Computed values

At the PBE+D3(BJ) level, GaInS2 (space group P-6m2, hexagonal) shows a unit-cell volume of 190.6 Å³ and a number of formula units Z of 2.